Calculated properties

Calculations on V$_{2}$FePd$_{3}$ in Cmmm with r2SCAN meta-GGA yield a volume of the unit cell of 170.3 Å³ and a number of atoms in the cell of 12.

With DFT (PBEsol), we obtain for Sc$_{2}$Te$_{3}$ in R$\bar{3}$c a volume of the unit cell (hexagonal axes, Z = 6) of 875.1 Å³.

With DFT (PBEsol), we obtain for Pt$_{2}$Ge$_{2}$TeSe in P2$_{1}$ a volume of the unit cell (12 atoms) of 231.7 Å³.

Calculations on NbTa$_{2}$ReTe$_{8}$ in P3m1 with rev-vdW-DF2 yield a volume of the unit cell (12 atoms) of 317.5 Å³ and a volume per atom of 26.46 Å³.

With vdW-DF-cx, we obtain for In5SnTe6 in P-3m1 a volume of the unit cell of 358.9 Å³ and a number of atoms in the cell of 12.

Calculations on HfTe2 in P-3m1 with vdW-DF2 yield a volume of the unit cell (3 atoms) of 105.6 Å³.

With B3PW91, we obtain for Fr$_{2}$MgZnI$_{6}$ in P$\bar{3}$m1 a volume of the unit cell (10 atoms) of 437.1 Å³.

Calculations on SnPtGe in F$\bar{4}$3m with PET-OMat-S (machine-learned potential) yield a volume of the unit cell of 253.3 Å³, a number of atoms in the cell of 12 and a volume per atom of 21.11 Å³.

With r2SCAN+U+rVV10, we obtain for CuMg$_{9}$O$_{10}$ in C2/m a volume of the unit cell of 370.0 Å³ and a number of formula units Z of 2.

Calculations on WCu$_{3}$Ni$_{4}$ in I4/mmm with MACE-MPA-0 (machine-learned potential) yield a volume of the unit cell (16 atoms) of 191.2 Å³.

With PET-OMat-S (machine-learned potential), we obtain for V4CrCo3 in P4/mmm a volume of the unit cell (Z = 1) of 97.47 Å³ and a volume per atom of 12.18 Å³.

Calculations on Sb$_{2}$GaAs$_{3}$ in P3m1 with SevenNet-0 (machine-learned potential) yield a volume of the unit cell (6 atoms) of 182.9 Å³.

Calculations on Mg$_{7}$HgCd$_{16}$S$_{24}$ in Pm with r2SCANh yield a volume of the unit cell (Z = 1) of 1175 Å³.

With r2SCAN meta-GGA, we obtain for Li$_{4}$PoTe in P4/mmm a volume of the unit cell (Z = 1) of 144.4 Å³.

With r2SCAN+U, we obtain for Ba$_{2}$NiTeO$_{6}$ in P$\bar{3}$m1 a volume of the unit cell (30 atoms) of 413.4 Å³.

With r2SCAN meta-GGA, we obtain for V$_{3}$RuRh$_{4}$ in Amm2 a volume of the unit cell of 215.7 Å³ and a number of formula units Z of 2.

Calculations on Ruddlesden–Popper Sr$_{3}$Ti$_{2}$O$_{7}$ with rigid-ion Morse (force field) yield a volume of the unit cell (24 atoms) of 315.0 Å³.

Calculations on InSnTeI in Pm with r2SCAN+rVV10 yield a volume of the unit cell (Z = 1) of 136.1 Å³.

Calculations on CuHgPCl in P2$_{1}$/c with r2SCAN+rVV10 yield a volume of the unit cell of 317.3 Å³ and a number of atoms in the cell of 16.

Calculations on TlBiS$_{2}$ in R3m with HSE06 hybrid DFT yield a volume of the unit cell (hexagonal axes, Z = 3) of 332.6 Å³ and a volume per atom of 27.71 Å³.

With r2SCAN meta-GGA, we obtain for VZn$_{5}$Ag$_{2}$ in I4/mmm a volume of the unit cell of 236.6 Å³, a number of formula units Z of 2 and a volume per atom of 14.78 Å³.

With SevenNet-l3i5 (machine-learned potential), we obtain for BaHfO$_{2}$F$_{2}$ in R3m a volume of the unit cell (hexagonal axes, 18 atoms) of 268.7 Å³.

With GFN1-xTB (tight binding), we obtain for Si4Ge3Sn in Pm a volume of the unit cell of 191.0 Å³ and a number of atoms in the cell of 8.

Calculations on PtGaAl in F-43m with r2SCAN meta-GGA yield a volume of the unit cell of 206.9 Å³ and a number of atoms in the cell of 12.

Calculations on NbC in F-43m with r2SCAN meta-GGA yield a volume of the unit cell (8 atoms) of 114.6 Å³.

With SevenNet-l3i5+D3(BJ) (machine-learned potential), we obtain for SiGe5N8 in Pm a volume of the unit cell of 169.6 Å³ and a number of formula units Z of 1.

Calculations on Ni3ZnSi2 in P6/mmm with MACE-MPA-0 (machine-learned potential) yield a volume of the unit cell (6 atoms) of 80.17 Å³ and a volume per atom of 13.36 Å³.

With r2SCAN meta-GGA, we obtain for Rb$_{2}$KAsF$_{6}$ in Fm$\bar{3}$m a volume of the unit cell (40 atoms) of 747.3 Å³ and a volume per atom of 18.68 Å³.

Calculations on Ca$_{2}$Sn$_{2}$GeP in P4mm with DFT (PBEsol) yield a volume of the unit cell of 154.5 Å³ and a number of atoms in the cell of 6.

Calculations on Ba$_{3}$ThSe$_{7}$ in Imm2 with vdW-DF2 yield a volume of the unit cell (22 atoms) of 764.3 Å³ and a volume per atom of 34.74 Å³.

Calculations on BaAg$_{2}$IrF$_{8}$ in P2/m with DFT (PBEsol) yield a volume of the unit cell (12 atoms) of 182.3 Å³.

With DFT (PBEsol), we obtain for Hf$_{4}$AlN$_{3}$ in P6$_{3}$/mmc a volume of the unit cell (16 atoms) of 213.3 Å³.